{"compound": "tetragonal CdBeO2", "space_group": "I-42d, tetragonal", "system": "(110) face, film thickness 9.8 Å", "method": "DFT (r2SCAN)", "surface electron affinity (EA) [eV]": 4.0}
{"compound": "ScAl3N4(010) [Cm] [wurtzite (11-20)]/PtF4(110) [Fdd2] stack", "method": "r2SCAN+rVV10", "work of separation (WoS) [J/m²]": 2.79, "shortest nearest-neighbour distance across the interface [Å]": 1.72, "potential step due to the interface dipole [eV]": -4.21}
{"compound": "Ra2YBiO6", "space_group": "Fm-3m", "method": "DFT (r2SCAN)", "electron DOS mass m_de [m_0]": 0.75, "electron effective density of states (Nc) at 300 K [cm⁻³]": 1.6e+19, "CB1–CB2 separation [eV]": 3.14, "effective mass (holes) [m_0]": 2.4, "hole DOS mass m_dh [m_0]": 9.6, "effective valence band density of states (300 K) [cm⁻³]": 7.4e+20}
{"compound": "monoclinic CrCo3Li3O8", "space_group": "C2/m, monoclinic", "method": "r2SCAN+U", "electron effective mass along b [m_0]": 1.8, "electron effective mass at 4° from the a axis [m_0]": 49}
{"compound": "trigonal ordered Ba0.5Sr0.5AuGa", "space_group": "P-3m1, trigonal", "method": "DFT (r2SCAN)", "mean atoms-in-molecules (AIM) basin volume for Ba [Å³]": 28.4, "mean atoms-in-molecules (AIM) basin volume for Sr [Å³]": 19.3, "mean atoms-in-molecules (AIM) basin volume for Au [Å³]": 33.0, "mean atoms-in-molecules (AIM) basin volume for Ga [Å³]": 23.5}
{"compound": "6H-cadmium(II) iodide", "space_group": "P3m1, trigonal", "method": "r2SCAN+rVV10 and r2SCAN", "remark": "signs depend on the cell's orientation", "d15 coefficient [pC/N]": 3.9, "d22 coefficient [pC/N]": 0.0, "d31 coefficient [pC/N]": -0.1, "d33 coefficient [pC/N]": 0.3}
{"compound": "rhombohedral Pd3Y2Ca2", "space_group": "R-3m, rhombohedral", "method": "DFT (r2SCAN)", "CIE L*": 81, "a* value": -2, "b*": 18, "colour coordinate C* (CIELAB)": 18}
{"compound": "α-quartz SiO2", "space_group": "P3221", "system": "C on Si's site next to Sn on Si's site", "method": "DFT (r2SCAN)", "(+1/0) defect level above the top of the valence band [eV]": 0.07}
{"compound": "Ti2NbAl5", "space_group": "I4/mmm", "method": "phonons alone in r2SCAN, at 300 K", "electron λ_mfp (300 K, r2SCAN, any SOC correction applied) [nm]": 4.8, "electron-phonon resistivity ρ_e-ph at T = 300 K [micro-ohm cm]": 32.64}
{"compound": "trigonal ordered Cd0.5Zn0.5Se0.5Te0.5", "space_group": "P3m1, trigonal", "system": "(0001) biaxial strain, ε = -3%", "method": "PET-MAD-S 1.6 (machine-learned potential)", "min. optical phonon freq. at Γ (imag. as negative) [1/cm]": 24.41}
{"compound": "C4H6AgN3", "space_group": "Pna21", "method": "r2SCAN+rVV10", "ΔH_f [eV per atom]": 0.0}
{"compound": "orthorhombic Al3Os2Mn", "space_group": "Cmmm, orthorhombic", "system": "using the MnFe2Al3 cell parameters", "method": "DFT (r2SCAN)", "mean nearest-neighbour distance [Å]": 2.599, "mean Os-site bond distance (CN = 12) [Å]": 2.657}
{"compound": "cubic NiMg3O4", "space_group": "Pm-3m, cubic", "system": "oxygen 1s core state", "method": "r2SCAN+U", "core-level-to-VBM binding energy difference [eV]": 528.42}
{"compound": "orthorhombic TaRh2Si", "space_group": "Cmcm, orthorhombic", "method": "DFT (r2SCAN)", "CIE L*": 79, "a* value": 1, "b*": 1, "colour coordinate C* (CIELAB)": 2}
{"compound": "tetragonal Ga2ZnY3", "space_group": "P4/mmm, tetragonal", "method": "DFT (r2SCAN)", "lattice parameter a [Å]": 3.545, "lattice parameter c [Å]": 10.80, "mass density [g/cm³]": 5.771, "mean nearest-neighbour distance [Å]": 3.078}
{"compound": "orthorhombic Bi6Ca4O13", "space_group": "Amm2, orthorhombic", "method": "DFT (r2SCAN)", "largest linear electro-optic coefficient [pm/V]": 5.83, "maximum electro-optic figure of merit n³r [pm/V]": 67.8, "largest electro-optic n³r normalised to the permittivity along the field [pm/V]": 1.65}